tetragonal Ga₂Te₅ (digallium pentatelluride) (No. 87)
functional: DFT-PBE
conventional cell volume (Z = 2): 465.8 Å³

monoclinic NiNa₂O₃ (No. 12)
functional: MS-PBEl
unit cell volume: 248.4 Å³
number of atoms in the cell: 24

tetragonal ZnMn₂O₄ (zinc manganese oxide) (No. 141)
functional: DFT-r2SCAN
unit cell volume (Z = 4): 301.6 Å³
volume per atom: 10.77 Å³

triclinic InCoF₇ (No. 1)
functional: r2SCAN+U+rVV10
conventional cell volume: 737.6 Å³
number of formula units Z: 6

rhombohedral Zr₃TiS₆Se₂ (No. 166)
functional: DFT-PBEsol
unit cell volume (hexagonal axes): 802.0 Å³
number of formula units Z: 3

monoclinic ZnHgMg₄O₆ (No. 12)
functional: DFT-PBEsol
unit-cell volume: 246.9 Å³
number of atoms in the cell: 24

Mo3Cu (Cmmm)
functional: DFT (LDA)
unit cell volume: 113.0 Å³
number of atoms in the cell: 8

orthorhombic TaHfCo₄Si₄ (No. 65)
functional: DFT-PBEsol
unit-cell volume (20 atoms): 253.4 Å³

orthorhombic GaInS₃ (No. 36)
functional: r2SCAN+rVV10
unit cell volume (20 atoms): 445.8 Å³

monoclinic GaAu₃U₂ (No. 15)
functional: DFT-r2SCAN
unit cell volume (Z = 4): 498.5 Å³

stannite ZnAg₂SiS₄
functional: vdW-DF2
cell volume: 368.5 Å³
number of atoms in the cell: 16

orthorhombic CuNa₂O₂ (No. 71)
functional: DFT-r2SCAN
volume of the conventional unit cell (10 atoms): 129.2 Å³

NbI3Br (P-1)
functional: r2SCAN+D4
cell volume V: 357.6 Å³
number of atoms in the cell: 10

orthorhombic MoTa₃ (No. 74)
functional: PET-OMAD-S (machine-learned potential)
volume of the conventional unit cell: 271.9 Å³
number of formula units Z: 4

InSn4 (Ccce)
functional: DFT (LDA)
unit-cell volume (20 atoms): 538.2 Å³

Nb3Ru2CuSn3 (Imm2)
functional: DFT-r2SCAN
unit cell volume (18 atoms): 348.3 Å³

InGaPSb (Pmm2)
functional: PET-OMat-S (machine-learned potential)
cell volume V: 112.6 Å³
number of formula units Z: 1

tetragonal AlCo₈ (No. 139)
functional: PET-OMat-S (machine-learned potential)
volume of the conventional unit cell (18 atoms): 199.6 Å³

tetragonal Au₄Zn₃Ca (No. 123)
functional: HISS+SOC
volume of the conventional unit cell: 140.7 Å³
number of formula units Z: 1

orthorhombic ScCoRa₃O₆ (No. 41)
functional: DFT-r2SCAN
unit cell volume (44 atoms): 769.6 Å³

tetragonal Pt₉NbY₂ (No. 123)
functional: DFT-r2SCAN
unit cell volume: 200.0 Å³
number of formula units Z: 1

tetragonal NiPt₅As (No. 123)
functional: DFT-PBEsol
unit cell volume: 106.4 Å³
number of formula units Z: 1

cubic Bi₃CdN (No. 221)
functional: DFT-HSE06
cell volume V: 121.0 Å³
number of atoms in the cell: 5

triclinic NaBH₈O₇ (No. 2)
functional: MACE-MPA-0+D3(BJ) (machine-learned potential)
unit cell volume (34 atoms): 294.2 Å³

orthorhombic Ni₆TiHf₄Mg (No. 44)
functional: CHGNet 0.3.0 (machine-learned potential)
cell volume (24 atoms): 369.8 Å³

monoclinic LiSi₂BO₆ (No. 5)
functional: DFT-PBE
cell volume V: 223.0 Å³
number of formula units Z: 2

tetragonal AlInN₂ (No. 123)
functional: DFT-PBE
cell volume V: 44.58 Å³
number of formula units Z: 1
volume per atom: 11.15 Å³

monoclinic NbYCa₂O₆ (No. 14)
functional: DFT-r2SCAN
unit cell volume (20 atoms): 261.2 Å³

orthorhombic ordered ZnSe₀.₆Te₀.₄ (No. 44)
functional: DFT-PBEsol
unit cell volume (20 atoms): 487.6 Å³

C14 Al₂Hf (No. 194)
functional: AM05
volume of the conventional unit cell (12 atoms): 202.9 Å³

monoclinic MnCu₃O₄ (No. 12)
functional: r2SCAN+U
cell volume V: 178.9 Å³
number of formula units Z: 2

NaCaBi (P4/nmm)
functional: DFT-PBE
volume of the conventional unit cell (Z = 2): 221.0 Å³